Computed values

formula, symmetry, method, result
cubic ScCl₃, "Pm3̄m, #221", DFT-PBEsol, volume of the unit cell 119.2 Å³; number of atoms in the cell 4
ZnMnIn4O8, F-43m, r2SCAN+U, volume of the unit cell (56 atoms) 726.3 Å³